First-principles data

| formula | symmetry | case | theory | calculated QP gap at the G0W0 level [eV] |
|---|---|---|---|---|
| Pb3TiO6 | C2/m | - | G0W0@r²SCAN | 2.25 |
| Ca11(CN2)2N6 | P42/mnm | atoms: as cut | G0W0@r²SCAN | 1.97 |
| GaMg2LiS4 | I-42m | - | G0W0@r²SCAN | 5.29 |
| MgB2C2 | Pnnm | - | G0W0@r²SCAN | 2.36 |